Computed values

According to LDA, Li2Mo6P3Cl3 [Pm, monoclinic] (remark: doubtful: it includes the strain energy of another functional's geometry) has a formation energy of -0.47 eV per atom. According to r2SCAN+rVV10, PbF2 [P-62m] has a formation energy of -2.58 eV per atom. In experiments on PbF2 (alpha, Pnma), the formation enthalpy is -676.97 kJ/mol (298.15 K). According to PET-MAD-S 1.6 (machine-learned potential), SrCdSi [P-6m2, hexagonal] has a formation energy of -0.41 eV per atom. At the r2SCAN level, RbLuZnF6 [F-43m] shows a formation energy of -3.45 eV per atom.